Simulation summary

1. C₁₃H₁₄AgBF₄N₂S₂ (space group P1̄): r2SCAN+rVV10 energy above the convex hull 185 meV/atom, atomisation energy per atom 4.82 eV per atom, calculated density 2.04 g/cc
2. HgFe(SCN)₄ (space group I4̄): DFT-r2SCAN energy above the convex hull 298 meV/atom, atomisation energy per atom 4.61 eV per atom, calculated density 2.87 g/cc, formation energy with SOC 0.147 eV per atom